Computed values

According to r²SCAN, TaIr$_{2}$ in Pnma has a ρλ of 16.3 10⁻¹⁶ Ω m², a resistivity–mean free path product along the most favorable axis of 10.8 10⁻¹⁶ Ω m², a worst-axis ρλ product of 39.7 10⁻¹⁶ Ω m² and a spin polarization of the current (negative for minority spin) of 0.00 %.